{"formula": "Li2BiInSe4", "sg": "I-4m2", "xc": "r2SCAN+rVV10", "total magnetic moment per atom [Bohr magnetons per atom]": 0.0}
{"formula": "K2CaGe2Te2O12", "sg": "P-3", "xc": "HSE06+D3", "total magnetic moment per atom [Bohr magnetons per atom]": 0.0}
{"formula": "Ti3Os", "sg": "Fm-3m", "xc": "r2SCAN", "total magnetic moment per atom [Bohr magnetons per atom]": 0.7}
{"formula": "BaSr3P2Br2", "sg": "Cm", "xc": "r2SCAN", "total magnetic moment per atom [Bohr magnetons per atom]": 0.0}
{"formula": "Tl4CdTe3", "sg": "Iba2", "xc": "r2SCAN+rVV10", "total magnetic moment per atom [Bohr magnetons per atom]": 0.0}
{"formula": "BiCdO3", "sg": "R3", "xc": "vdW-DF3-opt2", "total magnetic moment per atom [Bohr magnetons per atom]": 0.0}
{"formula": "KNaCa2(CO3)2F2", "sg": "P-3m1", "xc": "HSE06", "total magnetic moment per atom [Bohr magnetons per atom]": 0.0}
{"formula": "Hf5OsSb2", "sg": "I4/mcm", "xc": "PBE", "total magnetic moment per atom [Bohr magnetons per atom]": 0.0}